According to HSE06, BaIn₂N₂Sr in #74 has a unit cell volume of 537.7 Å³ and a number of formula units Z of 4.
According to r²SCAN, Be₃F₂O₂ in #36 has a volume of the conventional unit cell of 230.2 Å³ and a number of formula units Z of 4.
According to r²SCAN, BiSSbTe₂ in #44 has a volume of the conventional unit cell (20 atoms) of 609.1 Å³ and a volume per atom of 30.45 Å³.
According to r²SCAN, K3AgH4 in Imm2 has a unit cell volume (Z = 2) of 311.2 Å³ and a volume per atom of 19.45 Å³.
According to r²SCAN, GaInTe₅ in #82 has a cell volume V of 482.1 Å³ and a number of formula units Z of 2.
According to r²SCAN, GaIn₂Y₅ in #55 has a cell volume V (16 atoms) of 441.9 Å³.
At the r²SCAN level, BBeSc₂Se in #187 shows a unit cell volume of 75.25 Å³, a number of formula units Z of 1 and a volume per atom of 15.05 Å³.
At the PET-OMat-S (machine-learned potential) level, A15 Nb₃Sn shows a unit cell volume (Z = 2) of 151.4 Å³ and a volume per atom of 18.93 Å³.
According to r²SCAN, Ag₄Ba₂Ga₃Ge in #115 has a unit cell volume (10 atoms) of 234.8 Å³ and a volume per atom of 23.48 Å³.
According to PET-OMAD-S (machine-learned potential), BaN₂ in #139 has a unit cell volume (Z = 2) of 107.7 Å³.
At the r²SCAN level, GeNdRu in #129 shows a volume of the conventional unit cell (6 atoms) of 127.1 Å³.
According to r²SCAN, Bi₂CdMg₂ in #156 has a volume of the unit cell (5 atoms) of 141.1 Å³.